[revPBE+D3] alpha-Fe₂O₃ [R3̄c]: volume of the conventional unit cell (hexagonal axes) = 299.4 Å³, number of formula units Z = 6